Computed values

Hf3Ti on amorphous HfSiO4
functional: r2SCAN
remark: a learned potential made the glass; this method failed a lab check: effective work function on HfO₂
effective work function: 3.931 eV